Simulation summary

AcI$_{3}$ (actinium triiodide) (space group P2$_{1}$/m, no. 11), temperature: 300 | PET-OMat, anharmonic (SCPH), at 300 K, on a structure that the potential relaxed and DFT didn't | vibrational entropy at 300 K by SCPH in a learned potential 218.8 J/(mol K)